First-principles data

When CrW in Pm-3m is calculated with PBEsol+DMFT, the electronic specific heat coefficient is 3.486 mJ/(mol K²).
When the (0 0 1) face of Fe4ScSi2 in P42/mnm (d_slab = 7.4 Å) is calculated with PBEsol+DMFT, the electronic specific heat coefficient is 94.22 mJ/(mol K²).
When CrMoN3Zr in Imm2 is calculated with PBEsol+DMFT, the electronic specific heat coefficient is 12.072 mJ/(mol K²).
When Ni4AgSb in C2/m is calculated with PBEsol+DMFT, the electronic specific heat coefficient is 19.140 mJ/(mol K²).
When the (10-10) face of AuCo3Sn2 in P-3m1 (d_slab = 3.7 Å) is calculated with PBEsol+DMFT, the electronic specific heat coefficient is 250.92 mJ/(mol K²).
We ran PBEsol+DMFT on Nb2Fe3Co in P63/mmc and found that its electronic specific heat coefficient is 31.224 mJ/(mol K²).
We ran PBEsol+DMFT on Fe2RuSc3Si3 in Amm2 (-1.2% isotropic strain within the (001) plane) and found that its electronic specific heat coefficient is 16.353 mJ/(mol K²).
We ran PBEsol+DMFT on LiNi2P2 in I4/mmm (+4.5% isotropic strain within the (001) plane) and found that its electronic specific heat coefficient is 7.240 mJ/(mol K²).